Simulation summary

WC predicts that Hg4 S1 Se1 Te3 Zn1 [Cm] has a cell volume V (20 atoms) of 603.3 Å³ and a volume per atom of 30.16 Å³. r²SCAN+U predicts that F6 V1 Zn1 [C2/m] has a cell volume V (16 atoms) of 209.0 Å³. DFT (r2SCAN) predicts that HgAl2Te4 [C2/m] has a cell volume V of 473.9 Å³ and a number of atoms in the cell of 14. DFT (PBEsol) predicts that Bi1 N1 Ni1 O1 [P4/nmm] has a cell volume V (Z = 2) of 105.0 Å³ and a volume per atom of 13.13 Å³.